r²SCAN+rVV10 gives monoclinic Na15Sn4IO18F2 (P2) a magnetic moment per formula unit of 0.00 μB.